Calculated properties

formula & space group & theory & cell volume [Å³] & number of atoms in the cell \\
\hline
tetragonal Fe4IrRhSi2 & #115 & HSE06 hybrid DFT & 98.82 & 8 \\